DFT results

trigonal Sn<sub>2</sub>PbC<sub>3</sub> (P3m1) by DFT-PBEsol => unit cell volume (6 atoms) 99.58 Å³
tetragonal In<sub>5</sub>LiCa (P4/mmm) by PET-MAD-S 1.6 (machine-learned potential) => unit cell volume (7 atoms) 171.4 Å³